O12Se3Te (P2) by HSE => calculated band gap 2.82 eV
Ba2NiPt4Sb3 (P-4m2) by r²SCAN => density of states at the Fermi level with spin-orbit coupling 0.46 per eV per atom
V2Ni3Pd4 (C2/m) by r²SCAN => principal EFG component Vzz at the V site 0.85 ×10²¹ V/m², EFG asymmetry parameter η at the V site 0.16, V NQCC (absolute value) 1.07 MHz, highest V NQR frequency 0.228 MHz
Ir5Ni2 (I4/mmm), at 2 gigapascals by optPBE-vdW => calculated band gap 0.00 eV